Calculated properties

- Cd4SbAsI2 (space group I-4): PET-OMat-S (machine-learned potential) volume of the conventional unit cell (16 atoms) 604.8 Å³
- CuHg2GaSe3S (space group Cm): HISS+SOC volume of the conventional unit cell 386.7 Å³, number of formula units Z 2, volume per atom 24.17 Å³
- ilmenite-type MgSnO3 (space group R-3): SevenNet-0 (machine-learned potential) volume of the conventional unit cell (hexagonal axes, 30 atoms) 352.1 Å³, volume per atom 11.74 Å³
- Rb2LiVO4 (space group Cmc21): PBE volume of the conventional unit cell (Z = 4) 566.1 Å³, volume per atom 17.69 Å³
- TaSbO5 (space group Cmcm): PBE volume of the conventional unit cell 520.4 Å³, number of formula units Z 4, volume per atom 18.59 Å³
- MnZn2 (space group I4/mmm): r2SCAN volume of the conventional unit cell 85.26 Å³, number of atoms in the cell 6
- Mo4Pd3Pt5 (space group C2): EAM (force field) volume of the conventional unit cell 370.6 Å³, number of atoms in the cell 24, volume per atom 15.44 Å³
- Y3Fe2Al4 (space group P-1): r2SCAN volume of the conventional unit cell 345.2 Å³, number of formula units Z 2, volume per atom 19.18 Å³
- PbGeO3 (space group R-3): r²SCAN+rVV10 volume of the conventional unit cell (hexagonal axes, 30 atoms) 450.3 Å³
- wurtzite MgS (space group P63mc): r2SCAN volume of the conventional unit cell 90.72 Å³, number of formula units Z 2
- HgCd3Te4 (space group Amm2): PBEsol volume of the conventional unit cell 547.8 Å³, number of formula units Z 2, volume per atom 34.24 Å³
- wurtzite CuI: SevenNet-l3i5 (machine-learned potential) volume of the conventional unit cell 111.5 Å³, number of atoms in the cell 4
- Ca3Y2Sb4 (space group P-3m1): r2SCAN volume of the conventional unit cell 619.9 Å³, number of atoms in the cell 18, volume per atom 34.44 Å³
- Nb3MoCo3 (space group P6mm): SOGGA volume of the conventional unit cell 95.84 Å³, number of atoms in the cell 7, volume per atom 13.69 Å³
- Ta2NbAl9 (space group Fmmm): r2SCAN volume of the conventional unit cell (48 atoms) 752.6 Å³
- TmFe4B (space group P6/mmm): PBE volume of the conventional unit cell 153.2 Å³, number of atoms in the cell 12